DFT results

r2SCAN predicts that S3 Ta1 Tl1 [Pnma] has an energy of cohesion of 4.74 eV atom⁻¹.